First-principles data

Formula; Space group; Case; Method; Remark; E_f [eV per atom]
Ac2MgNbO6; P21/c; -; DFT (r2SCAN); -; -3.33
BaMg2Zn3; Cmcm; -; DFT (r2SCAN); -; -0.18
Na2In2GeS6; Cc; -; DFT (PBEsol); -; -0.75
AuP3O8; C2/m; -; DFT-LDA; -; -1.91
Y4CTeSe2; P2/m; -; DFT (r2SCAN); -; -1.54
MgZn2Te3; P3m1; -; DFT (PBEsol); -; -0.52
HfTi2; P-62m; -; DFT (r2SCAN); -; 0.04
VMn2Pd9; P4/mmm; -; DFT (r2SCAN); -; -0.34
Ru5Ni2Pt; Cm; -; DFT (PBEsol); -; 0.13
TaW2Mo; Immm; -; r²SCAN+SOC; -; -0.12
AgIBr5; P-1; -; r²SCAN+rVV10; -; -0.11
CdZnSSe; R3m; -; hybrid DFT (HSE06); -; -0.80
Ba4Cu3; C2/m; -; r²SCAN+SOC; doubtful: it includes the strain energy of another functional's geometry; 0.06
IrGa2Al6; P-62m; -; DFT (r2SCAN); -; -0.27
Li7O2; P21/m; -; DFT (r2SCAN); -; -1.30
ordered In0.5Ga1.5O3; P-1; -; DFT (r2SCAN); -; -2.02
Li2IrTeSe5; P21/c; -; hybrid DFT (HSE06); -; -0.60
V72SnGe23N24; Fmm2; -; DFT (r2SCAN); -; -0.80
C22H14F2; P-1; -; r²SCAN+rVV10; -; -0.09
La2Au8InAg; P-4m2; superlattice with a 1 + 1 repeat; WC; doubtful: it includes the strain energy of another functional's geometry; -0.47
CuAu3Sb8; C2/m; -; r²SCAN+SOC; -; -0.03
La2CoIn8; P4/mmm; -; DFT (r2SCAN); -; -0.43
BaZrS4; C2/c; -; DFT (r2SCAN); -; -1.65
Co7NiGe4; C2/m; -; hybrid DFT (HSE06); doubtful: the cell isn't fully relaxed; -0.10